DFT results

Formula; Space group; Theory; Result; experimental value
LuRh2Sn; Fm-3m; r2SCAN; "density 11.86 g/cm^3; cohesive energy (E_coh) 5.45 eV atom⁻¹; total density of states (TDOS) at E_F 0.474 per eV per atom"; -
MnIrAl₂; P4/mmm, no. 123; r2SCAN; "density 9.21 g/cm^3; energy above the lowest-energy combination of other phases 91 meV/atom; cohesive energy (E_coh) 5.04 eV atom⁻¹; total density of states (TDOS) at E_F 0.34 per eV per atom"; -
Li2Ga; Cmcm; r2SCAN; "density 3.03 g/cm^3; energy above the lowest-energy combination of other phases -10 meV/atom; cohesive energy (E_coh) 2.32 eV atom⁻¹; total density of states (TDOS) at E_F 0.21 per eV per atom"; -
BaAg₂SnS₄; I222, no. 23; r2SCAN; "density 4.90 g/cm^3; energy above the lowest-energy combination of other phases -44 meV/atom; cohesive energy (E_coh) 3.79 eV atom⁻¹"; density 4.99 g/cm³ (orthorhombic, single crystal, X-ray density)
CrO(AsO₄); P4/n, no. 85; r2SCAN+U; density 4.03 g/cm^3; -
Cs₄Th₃O₈; R-3m, no. 166; PBE; "density 6.40 g/cm^3; energy above the lowest-energy combination of other phases 146 meV/atom; cohesive energy (E_coh) 5.69 eV atom⁻¹"; -
Mn₂VO₄; Cm, no. 8; r2SCAN+U; "density 4.75 g/cm^3; energy above the lowest-energy combination of other phases 75 meV/atom"; -
Cs₄Ni₃PdO₈; Amm2, no. 38; r2SCAN; "density 4.36 g/cm^3; energy above the lowest-energy combination of other phases 19 meV/atom; cohesive energy (E_coh) 3.95 eV atom⁻¹"; -
Th₂Ru₅B₄; Fmmm, no. 69; r2SCAN; "density 10.83 g/cm^3; energy above the lowest-energy combination of other phases 19 meV/atom; cohesive energy (E_coh) 6.77 eV atom⁻¹; total density of states (TDOS) at E_F 0.53 per eV per atom"; -
Ba₂InBS₅; Pmc2₁, no. 26; r2SCAN; "density 3.94 g/cm^3; energy above the lowest-energy combination of other phases 19 meV/atom; cohesive energy (E_coh) 4.57 eV atom⁻¹"; -
Pb5Te4Se; I4/mmm; r2SCAN+rVV10; "density 8.13 g/cm^3; energy above the lowest-energy combination of other phases 16 meV/atom; cohesive energy (E_coh) 3.33 eV atom⁻¹"; -
Zr₅Sb₃As; P6₃/mcm, no. 193; r2SCAN; "density 7.76 g/cm^3; energy above the lowest-energy combination of other phases 23 meV/atom; cohesive energy (E_coh) 5.27 eV atom⁻¹; total density of states (TDOS) at E_F 0.64 per eV per atom"; -
BNI; Aem2, no. 39; r2SCAN+rVV10; "density 4.19 g/cm^3; energy above the lowest-energy combination of other phases 15 meV/atom; cohesive energy (E_coh) 5.08 eV atom⁻¹"; -
Cs2PuCl6; P-3m1; r2SCAN+rVV10; "density 4.24 g/cm^3; energy above the lowest-energy combination of other phases -114 meV/atom; cohesive energy (E_coh) 3.81 eV atom⁻¹"; -
TlErS₂; R-3m, no. 166; r2SCAN+rVV10; density 7.19 g/cm^3; density 6.9 g/cm³ (alpha-NaFeO2 type)
BaNi₂Ge; Pmmn, no. 59; r2SCAN; "density 6.64 g/cm^3; energy above the lowest-energy combination of other phases 19 meV/atom; cohesive energy (E_coh) 4.20 eV atom⁻¹; total density of states (TDOS) at E_F 0.48 per eV per atom"; -